At the r2SCAN+U level, FeP4O11 (P21/c) shows an avg. Bader vol. (Fe) of 9.7 Å³, an avg. Bader vol. (P) of 2.9 Å³ and an avg. Bader vol. (O) of 16.6 Å³.
According to r2SCAN, Mg₆ZnAl intermetallic (P-6m2) has a real part of the dielectric constant at a wavelength of 633 nm of -34 and an imaginary part of the relative permittivity at 633 nm of 18.
According to v2-sregTM, a (100) slab of indium bismuth oxide (InBiO₄) (Cmmm) (10.2 Å thick film) has a work function Φ of 7.3 eV.
According to r2SCAN, PtAu₂ intermetallic (P-3m1) has a mass density of 19.56 g/cm3, a decomposition energy ΔEd (compound minus competing phases) of 12 meV atom⁻¹, a crystal binding energy relative to isolated atoms of 4.16 eV/atom and a density of states at the Fermi level of 0.41 per eV per atom.
According to HSE06 + SOC, YAgOTe (P4/nmm) has a relaxation-time-normalized electrical conductivity of the undoped crystal parallel to the a axis at 900 K of 5.3e-05 ×10¹⁸ per Ω m s and an intrinsic c-axis conductivity normalised by the relaxation time τ at 900 K of 3.1e-05 ×10¹⁸ per Ω m s.
At the r2SCAN+rVV10 level, strontium indium selenide (SrIn₂Se₄) (Cccm) (absolute temperature 600 K) shows a median free path of the heat carriers of 13 nm, a median vg of heat-carrying phonons of 1.7 km s⁻¹ and a median τph (heat carriers) of 6.9 ps.
According to r2SCAN+SOC, Mn₇Pd intermetallic (Im-3m) has an average DOS within approximately ±0.2 eV of the Fermi level of 0.596 states/eV per atom, a maximum site-projected spin moment of 3.920 μB and a maximum absolute local orbital moment of 0.034 μB.
At the HSE06 level, lead molybdenum oxide (Pb₃MoO₆) (Cmc2₁) shows a heat of formation of -1.5 eV/atom.
According to LDA, Ca4S3Se (P4/mmm) (at 1.5 GPa) has a computed minimum direct energy gap of 1.907 eV.
At the r2SCAN level, a neutral Sn vacancy in Mg2SnSiP4 (I-4) (Sn-rich) (remark: ends as P on Sn's site beside a vacancy of P) shows an E_form of 2.9 eV.
At the PBEsol+DMFT level, MoNi₁₄Ga intermetallic (P4/mmm) shows a largest screened d-shell local moment in the paramagnetic phase of 0.417 μB and a largest instantaneous d-shell magnetic moment of 1.785 μB.
At the r2SCAN level, lithium hafnium nitride (LiHf₃N₄) (I4/mmm) shows a bulk elastic modulus of 243 GPa.